Simulation summary

formula & symmetry & method & remark & result \\
\hline
SrY2BeO5 & I4/mcm & DFT-PBE & - & unit cell volume (36 atoms) 430.9 Å³ \\
Sb2InGaS6 & R3 & DFT-HSE06 & - & unit cell volume (hexagonal axes) 720.1 Å³; number of formula units Z 3 \\
W3Mn & Fm-3m & DFT-r2SCAN & - & cell volume V (Z = 4) 241.9 Å³ \\
Li2CePrO2Te2 & P4mm & DFT-r2SCAN & - & conventional cell volume 170.0 Å³; number of atoms in the cell 8 \\
TiMoH4 & R-3m & DFT-r2SCAN & - & unit cell volume (hexagonal axes) 127.4 Å³; number of formula units Z 3; volume per atom 7.080 Å³ \\
La2Ir2Au & P2/m & r2SCAN-L & doubtful: the cell isn't fully relaxed & volume of the unit cell 119.7 Å³; number of atoms in the cell 5 \\
ScPd2Ga & Fm-3m & SevenNet-l3i5 (machine-learned potential) & - & unit cell volume 261.9 Å³; number of atoms in the cell 16; volume per atom 16.37 Å³ \\
CuIBr5 & P-1 & r2SCAN+rVV10 & - & volume of the unit cell 481.2 Å³; number of atoms in the cell 14 \\
La2Fe3Sn5 & Pmmm & DFT-r2SCAN & - & unit cell volume 473.6 Å³; number of formula units Z 2; volume per atom 23.68 Å³ \\
Bi8Te9 & R-3m & GFN1-xTB (tight binding) & - & cell volume V (hexagonal axes, 51 atoms) 1573 Å³ \\
Ag5Au3 & P2/m & EAM (force field) & - & unit cell volume (Z = 1) 134.9 Å³; volume per atom 16.87 Å³ \\
ZnSc4N3 & P63/mmc & DFT-r2SCAN & - & cell volume V (16 atoms) 217.3 Å³ \\
HfAl8C7 & R-3m & DFT-r2SCAN & - & cell volume V (hexagonal axes, 96 atoms) 1111 Å³ \\
Rb2PdF2Cl2 & Pmm2 & TM & - & unit cell volume (Z = 1) 173.3 Å³ \\
TaNbSb2 & Imm2 & DFT (LDA) & - & volume of the unit cell 163.1 Å³; number of atoms in the cell 8; volume per atom 20.38 Å³ \\
AgAl23Sn12Te12 & P1 & HSEsol & - & unit cell volume (48 atoms) 1416 Å³; volume per atom 29.50 Å³ \\
WTeO6 & P6/mmm & DFT-r2SCAN & - & unit cell volume (24 atoms) 350.8 Å³; volume per atom 14.61 Å³ \\
Ni3GaBi & P-6m2 & DFT (LDA) & - & volume of the conventional unit cell (5 atoms) 73.38 Å³; volume per atom 14.68 Å³ \\
CsRbSiTe3 & P-1 & DFT-PBEsol & - & unit cell volume 499.6 Å³; number of atoms in the cell 12 \\
CsK2BiF6 & R3 & DFT-PBEsol & - & unit cell volume (hexagonal axes, Z = 3) 636.2 Å³ \\
germanium diselenide & Pbcn & DFT-PBEsol & - & cell volume V 271.8 Å³; number of atoms in the cell 12; volume per atom 22.65 Å³ \\
ordered ZnS0.25Se0.75 & Cc & DFT-PBEsol & doubtful: it relaxed to a cell whose proportions differ from the given one's by over 8% & volume of the unit cell (32 atoms) 688.1 Å³ \\
magnesium chromate & P21/c & r2SCANh+SOC & - & cell volume 570.1 Å³; number of formula units Z 4; volume per atom 23.76 Å³ \\
Ni3Sn4 & C2/m & DFT-PBE & - & unit cell volume 256.9 Å³; number of formula units Z 2 \\